crystal; space group; functional; result
MoLi₃O₄; Pmmn; r²SCAN+U; "mean Bader charge (Li) 0.90 e; mean Bader charge (Mo) 2.55 e; mean Bader charge (O) -1.31 e"
AlGa₂Ta; I4̄m2; r2SCAN meta-GGA; "mean Bader charge (Ta) 0.26 e; mean Bader charge (Ga) -0.63 e; mean Bader charge (Al) 0.99 e"